Hg4CdSe5 in I-4m2 / DFT-r2SCAN / formation energy from the elements: -0.35 eV atom⁻¹
NbSnPtS6 in R3 / DFT-r2SCAN (remark: doubtful: it includes the strain energy of another functional's geometry) / formation energy from the elements: -0.63 eV atom⁻¹